Simulation summary

Ga$_{3}$Ni$_{4}$Sc$_{2}$Zn (#115) was studied in DFT-r2SCAN, where its N(E$_{F}$) equals 0.45 per eV per atom. Ca$_{2}$Rh$_{2}$Sn (#15) was studied in DFT-r2SCAN, where its Drude plasma frequency equals 2.51 eV, its RMS Fermi velocity equals 3.60 ×10⁵ m/s, its figure of merit ρ$_{0λ}$ equals 30.3 ×10⁻¹⁶ Ω m², its min. plasma freq. equals 1.87 eV, its largest principal plasma frequency equals 3.38 eV and its ρλ along the most favorable axis equals 17.2 ×10⁻¹⁶ Ω m². Within DFT-r2SCAN, ordered Mn$_{3}$Si$_{1.5}$Ge$_{0.5}$ (#160) (at 6 GPa) is found to have a mean density of states in a window of roughly ±0.2 eV centred on E$_{F}$ of 0.582 states/eV per atom, a spin polarization around the Fermi energy of 14.73 % and a largest on-site spin moment of 1.799 Bohr magnetons. ilmenite-type magnesium metagermanate (#148) was studied in DFT-r2SCAN, where its magnetization M equals 0.0 μB per atom. Pb5Zr2Ti3O15 (Pmm2) was studied in a fit to the RPA's screening (on r²SCAN's bands), where its inverse screening length μ equals 1.37 Å⁻¹. Co4Ni7Cu (P-3m1) was studied in r²SCAN, at 300 K with vibrations, where its V(300 K) from r2SCAN with phonon contributions equals 10.77 A^3/atom. Within r²SCAN+U, weberite-type Ba$_{2}$O$_{7}$U$_{2}$ (at 300 K) is found to have a 50% thermal conductivity accumulation frequency of 67 cm-1 and a 90% thermal conductivity accumulation frequency of 428 cm-1. Within DFT-HSE06, Ag$_{2}$CuF$_{4}$ (#65) is found to have a calculated E$_{g}$^dir of 1.68 eV. divanadium pentoxide (#62) was studied in r²SCAN and r²SCAN+rVV10, where its low-frequency dielectric constant equals 7. When V2O5 (Pmmn) is measured, the static permittivity is 13.84. Within r²SCAN+U+rVV10, Cl$_{6}$FeZr (#15) is found to have a site-averaged Fe spin moment (incl. induced contributions) of 4 Bohr magnetons. Within DFT-PBEsol, O$_{7}$V$_{2}$Y$_{2}$ (#227) (+0.75% biaxial strain in the (111) plane) is found to have a mean density of states in a window of roughly ±0.4 eV centred on E$_{F}$ of 0.478 states/eV per atom, a spin polarization around the Fermi energy of 98.02 %, a largest on-site spin moment of 0.841 Bohr magnetons, an elastic strain energy of 1.188 meV atom⁻¹ and a mean in-plane normal stress in the tension-positive convention of 2.428 GPa. Within r²SCAN+rVV10, RbSiAsS4 (P21/m) is found to have a minimum Si–S interatomic distance of 2.04 Å, a minimum As–S interatomic distance of 2.30 Å and a minimum Rb–S interatomic distance of 3.29 Å. Within DFT-r2SCAN, CaSn$_{2}$Te$_{3}$(10$\bar{1}$0) (#164) (11.6 Å film) is found to have a surface formation energy of 0.4 J m⁻². Within DFT-r2SCAN, Bi$_{12}$NiO$_{20}$ (#197) is found to have a magnetic moment at the Ni site of 1.96 Bohr magnetons. Within r²SCAN+rVV10, Cs2SeS (P21/c) is found to have an EFG V$_{zz}$ (Se) of 64.8 ×10²¹ V/m², a η$_{Q}$(Se) of 0.07, an EFG V$_{zz}$ (S) of 23.6 ×10²¹ V/m², a η$_{Q}$(S) of 0.07, a magnitude of the S quadrupole coupling constant of 39.5 MHz and a highest ν$_{NQR}$(S) of 19.8 MHz. Within r²SCAN+rVV10, C$_{14}$H$_{17}$ClN$_{2}$OS$_{2}$ (#2) is found to have a m*$_{h}$,a of 5.0 m_e. Within r²SCAN+rVV10, C$_{13}$H$_{12}$Br$_{2}$N$_{2}$OZn (#2) is found to have an E(VB) − E(VB−1) of 0.01 eV. Hg3Cd5As4Br4 (Pmm2) was studied in r²SCAN+rVV10, averaged at 300 K, where its direction-averaged hole mass equals 0.55 m_e. Within r²SCAN+SOC, CrMg$_{14}$O$_{16}$Zn (#47) is found to have a MAE density of 0.15 MJ/m³, a magnetocrystalline energy of 0.27 meV per magnetic atom and a spin magnetization μ₀M of 0.15 T. MgNbRh$_{2}$ (#139) was studied in DFT-r2SCAN, where its Re(ε) at 633 nm equals 5.5 and its ε″(633 nm) equals 24. HfSnTi$_{2}$ (#63) was studied in DFT-r2SCAN, where its N(E$_{F}$) equals 0.36 per eV per atom. Within r²SCAN+rVV10, C$_{14}$H$_{14}$CuN$_{4}$O$_{6}$ (#2) is found to have a site-averaged Cu spin moment (incl. induced contributions) of 1 Bohr magnetons. Within PET-MAD-S 1.6+D3(BJ) (machine-learned potential), a neutral S-on-Te antisite (S$_{\mathrm{Te}}$) (site 3 of 3) in ordered GaTe$_{0.375}$Se$_{0.125}$S$_{0.5}$ (#1) (32-atom cell, from the pure elements) is found to have an energy of formation of -0.8 eV. AgGa$_{2}$Y$_{3}$ (#123) was studied in DFT-r2SCAN, where its average Bader volume per Y atom equals 17.2 Å^3, its average Bader volume per Ag atom equals 29.1 Å^3 and its average Bader volume per Ga atom equals 29.0 Å^3. CuGaO$_{3}$SSr$_{2}$ (#129) was studied in r²SCAN shifted to the HSE06 gap, where its refractive index extrapolated to infinite wavelength equals 2.16, its high-frequency dielectric constant equals 4.66, its refractive index at a wavelength of 589 nm equals 2.28, its optical anisotropy Δn in the long-wavelength limit equals 0.000, its birefringence at a wavelength of 589 nm equals 0.040 and its photon energy at which the direct absorption coefficient reaches 1 μm⁻¹ equals 2.22 eV. a bilayer with W$_{0.25}$Mo$_{0.75}$S$_{2}$ on top of WTe$_{2}$ was studied in r²SCAN+rVV10 with HSE06 band edges (remark: this method failed a lab check: barrier for holes), where its valence band offset ΔE$_{v}$ (positive if lower in W0.25Mo0.75S2) equals 1.362 eV. Within PET-OMAD-S (machine-learned potential), AgIrMg$_{4}$Sn$_{2}$ (#187) is found to have a bulk modulus of 75 GPa. CuFeO$_{6}$Sr$_{2}$ (#225) was studied in r²SCAN+U, where its magnetization M equals 0.0 μB per atom. Within r²SCAN and HSE06, BaCuTe2O7 (Ama2) is found to have a high-frequency dielectric constant of 4.00, an ionic dielectric constant of 9.59, a real part of the refractive index of 2.00, an optical birefringence of 0.244, a reflectance R (hν < E$_{g}$) of 0.111 and an electronic polarizability α$_{e}$ of 18.5 Å³ per formula unit. a bilayer with PtO$_{2}$ on top of PbI$_{2}$ was studied in r²SCAN+rVV10, where its adhesion energy equals 11.5 meV/Å², its d$_{interlayer}$ equals 3.18 Å and its interface dipole equals 0.146 eV. Within DFT-r2SCAN, Y7Zn (P4/mmm) is found to have a n(Y 4d) per atom summed over filled states of 2.1, an occupied Y 4d band center relative to the Fermi level of -1.02 eV, a n(Zn 3d) per atom summed over filled states of 9.9 and an occupied Zn 3d band center relative to the Fermi level of -7.16 eV. alpha-Al2O3 (R-3c) was studied in DFT-r2SCAN, where its calculated E$_{g}$^dir equals 7.14 eV. In experiments on Al2O3 (R-3c), the band gap is 8.8 eV (α, 300 K).